We ran DFT (r2SCAN) on Zr₅SiBi₃ (No. 193) and found that its calculated Eg (with SOC) is 0.00 eV.
When Ti₂NbPt₉ (No. 123) is calculated with DFT (r2SCAN), the calculated Eg (with SOC) is 0.00 eV.